Calculated properties

[r²SCAN] YScNiCu (Amm2): distance to the convex hull = 56 meV per atom, E_coh = 4.47 eV atom⁻¹, density of states at the Fermi level = 0.63 per eV per atom, bare electronic specific heat coefficient γ = 5.96 mJ/(mol K²), density = 5.64 g/cm3
[r²SCAN] MgHf2Au2 (P4/mbm): distance to the convex hull = 59 meV per atom, E_coh = 4.72 eV atom⁻¹, density of states at the Fermi level = 0.51 per eV per atom, bare electronic specific heat coefficient γ = 6.05 mJ/(mol K²), density = 12.85 g/cm3, spin-orbit-corrected formation energy per atom = -0.514 eV atom⁻¹
[r2SCAN+rVV10] La6FeAs2 (P-62m): distance to the convex hull = 93 meV per atom, E_coh = 4.77 eV atom⁻¹, density of states at the Fermi level = 0.95 per eV per atom, bare electronic specific heat coefficient γ = 20.07 mJ/(mol K²), density = 6.92 g/cm3
[r2SCAN+rVV10] HfNbS4 (P2/m): distance to the convex hull = 71 meV per atom, E_coh = 5.74 eV atom⁻¹, density of states at the Fermi level = 0.38 per eV per atom, bare electronic specific heat coefficient γ = 5.40 mJ/(mol K²), density = 5.19 g/cm3, spin-orbit-corrected formation energy per atom = -1.443 eV atom⁻¹
[r²SCAN] NdCu4P2 (Pnnm): distance to the convex hull = 0.0 meV per atom, density of states at the Fermi level = 0.19 per eV per atom, bare electronic specific heat coefficient γ = 3.08 mJ/(mol K²), density = 7.42 g/cm3
[PBEsol] SnSi11 (Pmm2): softest optical mode frequency at q = 0 (negative if unstable) = 69.83 cm⁻¹, average linear thermal expansion coefficient at 300 K = 2.166 ppm/K, heat-capacity-weighted average of the mode Grüneisen parameters at 300 K = 0.352, isobaric heat capacity at 300 K = 245.3 J/(mol K), S at 298.15 K = 263.8 J/(mol K)
[PET-MAD, harmonic, at constant volume, on a structure that the potential relaxed and DFT didn't] Pt4Ge (I4/mmm): harmonic vibrational heat capacity at T = 298 K using a machine-learning force field (MLFF) = 120.0 J/(mol K)
[r²SCAN] Y3AgO6 (P-1): Cv (T = 50 K) = 28 J/(mol K), Cv (T = 100 K) = 82 J/(mol K), Cv (T = 200 K) = 161 J/(mol K), Cv (T = 298 K) = 200 J/(mol K), Cv (T = 600 K) = 235 J/(mol K), Cv (T = 1000 K) = 244 J/(mol K)
[PBEsol+DMFT] ErNi3Si2 (P6/mmm): linear specific heat coefficient γ = 10.974 mJ/(mol K²)
[r²SCAN] LaMg2AuSn (I4mm): distance to the convex hull = 0.0 meV per atom, E_coh = 3.49 eV atom⁻¹, density of states at the Fermi level = 0.39 per eV per atom, bare electronic specific heat coefficient γ = 4.60 mJ/(mol K²), density = 6.73 g/cm3, spin-orbit-corrected formation energy per atom = -0.697 eV atom⁻¹
[PBEsol+DMFT] Zr4Ir2Co (R-3m), biaxially strained by +2% in the (0001) plane: linear specific heat coefficient γ = 25.263 mJ/(mol K²)
[r²SCAN] Sr5Nb5O17 (Pnnm): distance to the convex hull = 0.0 meV per atom, E_coh = 6.50 eV atom⁻¹, density of states at the Fermi level = 0.14 per eV per atom, bare electronic specific heat coefficient γ = 9.2 mJ/(mol K²), density = 5.26 g/cm3
[r²SCAN] SrCuMn2Se4 (Cmcm): distance to the convex hull = 82 meV per atom, E_coh = 3.82 eV atom⁻¹, density of states at the Fermi level = 0.41 per eV per atom, bare electronic specific heat coefficient γ = 7.76 mJ/(mol K²), density = 5.50 g/cm3
[PBEsol+DMFT] Ti2Zn3Al3 (Pmmm): linear specific heat coefficient γ = 8.064 mJ/(mol K²)
[PBEsol+DMFT] ZrCrSi4C6 (Pmm2), -2% uniaxial strain along [001]: linear specific heat coefficient γ = 13.98 mJ/(mol K²)
[r²SCAN] Cu6WSiS8 (P63mc): vibrational entropy S_vib at T = 50 K = 50 J/(mol K), vibrational entropy S_vib at T = 100 K = 149 J/(mol K), vibrational entropy S_vib at T = 200 K = 330 J/(mol K), vibrational entropy S_vib at T = 298 K = 464 J/(mol K), vibrational entropy S_vib at T = 600 K = 725 J/(mol K), vibrational entropy S_vib at T = 1000 K = 925 J/(mol K)